Simulation summary

PET-OMat-S (machine-learned potential) predicts that monoclinic CuMgNi₅Sc₅ (No. 8) has a cell volume V (24 atoms) of 379.4 Å³. PET-OMAD-S (machine-learned potential) gives NiAs-type MgO (No. 194) a cell volume V (Z = 2) of 38.22 Å³. PET-OMAD-S (machine-learned potential) gives In2SbBi (I-42d) a cell volume V of 579.2 Å³, a number of atoms in the cell of 16 and a volume per atom of 36.20 Å³. r2SCAN0 gives orthorhombic GaS₉SbTb₄ (No. 41) a cell volume V of 2644 Å³ and a number of atoms in the cell of 120. MACE-MPA-0 (machine-learned potential) gives SrZrO3 (R-3) a cell volume V (hexagonal axes) of 466.1 Å³, a number of formula units Z of 6 and a volume per atom of 15.54 Å³. HSE predicts that Mo2Si (P-3m1) has a cell volume V (Z = 1) of 43.11 Å³ and a volume per atom of 14.37 Å³. HSE gives hexagonal CeMgNi (No. 189) a cell volume V of 178.3 Å³, a number of atoms in the cell of 9 and a volume per atom of 19.81 Å³. r²SCAN gives rhombohedral C₃V₄ (No. 166) a cell volume V (hexagonal axes, 21 atoms) of 204.1 Å³. GGA-PBEsol predicts that orthorhombic NbSi₄Ti (No. 22) has a cell volume V of 338.3 Å³, a number of atoms in the cell of 24 and a volume per atom of 14.10 Å³. RPBE gives Mg3ZnO4 (R-3m) a cell volume V (hexagonal axes) of 243.5 Å³ and a number of atoms in the cell of 24. MACE-MPA-0 (machine-learned potential) predicts that monoclinic GeRu₂Si (No. 4) has a cell volume V of 111.6 Å³ and a number of formula units Z of 2. r2SCAN+rVV10 predicts that CaMnCuP2 (P3m1) has a cell volume V of 89.45 Å³ and a number of formula units Z of 1.